NiPtPb2 (P-3m1) was studied in SevenNet-0 (machine-learned potential) (remark: without LO-TO splitting), where its top zone-centre optical mode equals 156 1/cm.

Within r2SCAN, Ba2B2O5 (P21/c) is found to have a B<sub>0</sub> of 61 GPa.

Within r2SCAN, CdO<sub>2</sub>Rb<sub>2</sub> (I4/mmm) (remark: without LO-TO splitting) is found to have a top zone-centre optical mode of 633 1/cm.

Within r2SCAN, substitutional Sc on the Al, Ga or In site at the In<sub>0.5</sub>Al<sub>0.5</sub>P/In<sub>0.5</sub>Ga<sub>0.5</sub>P(001) heterointerface (1.55×10¹⁴ atoms/cm²) is found to have a segregation energy E<sub>seg</sub> from the In<sub>0.5</sub>Ga<sub>0.5</sub>P interior of -0.01 eV, a segregation energy E<sub>seg</sub> from the In<sub>0.5</sub>Al<sub>0.5</sub>P interior of -0.03 eV, an energy change on moving the impurity from the interior of In<sub>0.5</sub>Ga<sub>0.5</sub>P to the interior of In<sub>0.5</sub>Al<sub>0.5</sub>P of 0.02 eV and a shift in band alignment of In<sub>0.5</sub>Al<sub>0.5</sub>P with respect to In<sub>0.5</sub>Ga<sub>0.5</sub>P of 0.02 eV.

Ba2PrRuO6 (C2/m) was studied in r2SCAN, where its mean Ba on-site force constant equals 78 N/m, its mean Pr on-site force constant equals 240 N/m, its mean Ru on-site force constant equals 534 N/m and its mean O on-site force constant equals 156 N/m.

Within r2SCAN, cobalt substituting for silicon in amorphous Hf<sub>16.67</sub>O<sub>66.67</sub>Si<sub>16.67</sub> (avg. over sites) (remark: the same calculation in HSE06 failed its lab check; a learned potential made the glass) is found to have a (+/0) donor level above the valence band of 0.29 eV, a (0/-) acceptor level above the valence band of 1.55 eV, a (-/2-) double acceptor level above the valence band of 2.28 eV, a (2-/3-) triple acceptor level above the valence band of 4.43 eV and a (+/-) transition level above the valence band of 0.92 eV.

Within r2SCAN, As<sub>2</sub>Co<sub>2</sub>Cs (I4/mmm) is found to have a reflectivity at 450 nm of 37 %, a reflectivity at 550 nm of 38 %, a reflectivity at 633 nm of 47 % and a reflectivity at 650 nm of 48 %.

ScMg2Rh4In (P4/mmm) was studied in r2SCAN, where its number of electrons in occupied 5p states per In atom equals 2.4 and its indium 5p band centre (filled states only, Fermi level at zero) equals -3.23 eV.